Calculated properties

- LiIr₂SnSi₂ (P6₃/mmc): r2SCAN meta-GGA unit cell volume 178.8 Å³, number of formula units Z 2
- FeCoNiZnN (Pmmm): HSE06 hybrid DFT cell volume (Z = 1) 54.71 Å³
- BaVBiO6 (P312): MS-PBEl cell volume V 145.7 Å³, number of formula units Z 1, volume per atom 16.19 Å³
- Cs₄Rb₂SbP (P-6m2): r2SCAN meta-GGA volume of the unit cell 391.7 Å³, number of formula units Z 1